| formula | symmetry | system | functional | remark | result |
|---|---|---|---|---|---|
| ilmenite LiNbO3 | - | Mn-for-Li substitution (Mn_Li) | r2SCAN with HSE06 band edges | further charges may be stable | ZPL (e⁻ capture at q = +2) 2.84 eV; lattice reorganization energy λ (e⁻ capture, initial q = +2) 1.06 eV; average phonon energy ⟨ħω⟩ for electron trapping at a defect of charge +2 63 meV; S (Huang–Rhys, lower bound) for e⁻ capture at q = +2 16.7; classical CC-diagram barrier to nonradiative electron trapping by a defect of charge +2 0.75 eV; PL band maximum ħω_max for radiative capture of a CBM electron in charge state +2 1.78 eV |
| Zr2Al4C5 | R-3m | holes | HSE06 + SOC | - | Seebeck coefficient (1e+18 cm⁻³ doping, 600 K) -18 μV K⁻¹; Seebeck coefficient (1e+19 cm⁻³ doping, 600 K) -18 μV K⁻¹; Seebeck coefficient (1e+20 cm⁻³ doping, 600 K) -18 μV K⁻¹; Seebeck coefficient (1e+21 cm⁻³ doping, 600 K) -12 μV K⁻¹ |
| cubic HoIn | Pm-3m | (211) slab | r²SCAN | - | work function Φ 3.37 eV |
| monoclinic La4RhPtTe2 | P2/m | - | r2SCAN+rVV10 | - | spectral reflectance R(λ) at 450 nm 40 %; spectral reflectance R(λ) at 550 nm 33 %; spectral reflectance R(λ) at 633 nm 27 %; spectral reflectance R(λ) at 650 nm 26 % |